Computed values

Mg2 Mn2 N1 (space group #123) by PET-OMat-S (machine-learned potential) → cell volume V (5 atoms) 70.87 Å³
Li4Mo5O10 (space group P-1) by r²SCAN+U → cell volume V 197.0 Å³, number of atoms in the cell 19, volume per atom 10.37 Å³
Se1 Te1 Zn2 (space group #156) by Stillinger-Weber (force field) → cell volume V 102.6 Å³, number of formula units Z 1, volume per atom 25.64 Å³
Pd1 Ru2 Ti3 (space group #123) by r²SCAN → cell volume V (6 atoms) 88.86 Å³
Ti5Te4 (space group I4/m) by vdW-DF-cx → cell volume V 374.9 Å³, number of formula units Z 2
Ca1 O8 P2 Sn1 (space group #12) by GGA-PBEsol → cell volume V (24 atoms) 303.6 Å³
Ru1 Sb1 Te4 (space group #1) by r²SCAN+rVV10 → cell volume V (72 atoms) 2050 Å³
Al4 As5 Ga2 P1 (space group #8) by GFN1-xTB (tight binding) → cell volume V (Z = 2) 533.2 Å³, volume per atom 22.22 Å³
Cd1 Pd5 (space group #12) by SevenNet-0 (machine-learned potential) → cell volume V (12 atoms) 193.8 Å³
Cd1 Mg1 S1 Te3 Zn2 (space group #6) by r²SCAN → cell volume V 230.7 Å³, number of formula units Z 1
Cr1 F6 Li2 Na1 (space group #146) by r²SCAN+U → cell volume V (hexagonal axes) 323.1 Å³, number of formula units Z 3
Au2 Cu4 Pt3 (space group #12) by PET-OMat-S (machine-learned potential) → cell volume V 261.4 Å³, number of formula units Z 2, volume per atom 14.52 Å³
Bi1 Br1 Mn1 Se2 (space group #62) by r²SCAN (remark: not the ground state) → cell volume V 526.8 Å³, number of formula units Z 4
Ge1 Si1 W1 (space group #43) by r²SCAN → cell volume V 341.1 Å³, number of atoms in the cell 24
As2 Ge3 Te6 (space group #166) by r²SCAN+D4 → cell volume V (hexagonal axes, Z = 3) 898.3 Å³
Al2 Nb1 Rh1 (space group #65) by HSE → cell volume V (8 atoms) 118.3 Å³